{"compound": "Mo1 N2 Zr1", "space_group": "#164", "method": "SevenNet-l3i5 (machine-learned potential)", "cell volume (4 atoms) [Å³]": 45.65, "volume per atom [Å³]": 11.41}
{"compound": "Sc3IrO6", "space_group": "R-3", "method": "DFT (r2SCAN)", "cell volume (hexagonal axes, 60 atoms) [Å³]": 710.4}
{"compound": "Ag2 Cd1", "space_group": "#139", "method": "vdW-DF-cx", "cell volume (6 atoms) [Å³]": 107.4}
{"compound": "Gd1 Ni4 Si1", "space_group": "#65", "method": "MACE-MPA-0 (machine-learned potential)", "cell volume [Å³]": 165.8, "number of atoms in the cell": 12, "volume per atom [Å³]": 13.82}
{"compound": "SnHg4SeTe4", "space_group": "R3m", "method": "rev-vdW-DF2", "cell volume (hexagonal axes, Z = 3) [Å³]": 840.1}
{"compound": "Au8 Ge2 In3", "space_group": "#12", "method": "DFT (r2SCAN)", "cell volume (Z = 2) [Å³]": 534.6}
{"compound": "La2TeS2", "space_group": "P-3m1", "method": "r²SCAN+rVV10", "cell volume [Å³]": 150.6, "number of formula units Z": 1}
{"compound": "Ru3Co2Ni", "space_group": "P-3m1", "method": "SevenNet-0 (machine-learned potential)", "cell volume (6 atoms) [Å³]": 72.64}
{"compound": "Cu2 Ga1 Ti1", "space_group": "#216", "method": "LAK", "cell volume [Å³]": 224.6, "number of formula units Z": 4}
{"compound": "Hf6 K2 P3 Te6", "space_group": "#162", "method": "r²SCAN+rVV10", "cell volume [Å³]": 450.8, "number of atoms in the cell": 17}
{"compound": "wolframite-type nickel molybdate", "method": "hybrid DFT (HSE06)", "cell volume [Å³]": 126.8, "number of formula units Z": 2}
{"compound": "Ag1 In1 Mg2", "space_group": "#123", "method": "DFT (r2SCAN)", "cell volume [Å³]": 81.32, "number of formula units Z": 1, "volume per atom [Å³]": 20.33}
{"compound": "In1 N2 Rb3", "space_group": "#166", "method": "DFT-PBE", "cell volume (hexagonal axes, Z = 3) [Å³]": 539.1}
{"compound": "neodymium arsenate", "space_group": "#180", "method": "DFT (r2SCAN)", "cell volume (18 atoms) [Å³]": 304.9}
{"compound": "RbSrMgI5", "space_group": "C2/c", "method": "r²SCAN+rVV10", "cell volume (32 atoms) [Å³]": 1486}
{"compound": "Ga1 Ge1 Mn6", "space_group": "#123", "method": "DFT-PBEsol", "cell volume (8 atoms) [Å³]": 95.91, "volume per atom [Å³]": 11.99}
{"compound": "Cr1 P4 Ru1", "space_group": "#10", "method": "DFT (r2SCAN)", "cell volume [Å³]": 88.62, "number of formula units Z": 1}
{"compound": "F9 O6 Sb7", "space_group": "#39", "method": "DFT (r2SCAN)", "cell volume (Z = 4) [Å³]": 1507}
{"compound": "antifluorite sodium selenide", "method": "revTPSS", "cell volume (12 atoms) [Å³]": 320.0}
{"compound": "BaHfSn2O7", "space_group": "C2", "method": "DFT-PBEsol", "cell volume [Å³]": 343.8, "number of atoms in the cell": 22, "volume per atom [Å³]": 15.63}
{"compound": "Mo2 Nb1 Ti1", "space_group": "#44", "method": "PET-OMAD-S (machine-learned potential)", "cell volume [Å³]": 127.1, "number of atoms in the cell": 8}
{"compound": "spinel magnesium gallate", "space_group": "#227", "method": "DFT-PBE", "cell volume (Z = 8) [Å³]": 603.9}
{"compound": "Nb1 Te4 Tl3", "space_group": "#173", "method": "r²SCAN+rVV10", "cell volume [Å³]": 651.5, "number of atoms in the cell": 16}
{"compound": "Hf1 Mo2 N3", "space_group": "#12", "method": "DFT (r2SCAN)", "cell volume [Å³]": 254.6, "number of atoms in the cell": 24, "volume per atom [Å³]": 10.61}